{"compound": "tetragonal PbAu8In7Se16 (lead gold indium selenide)", "space_group": "P-4, #81", "method": "HSEsol", "computed band gap [eV]": 0.94}
{"compound": "VRh4Zn2Sn", "space_group": "P4/mmm", "method": "r²SCAN", "magnetic moment [μB/atom]": 0.00}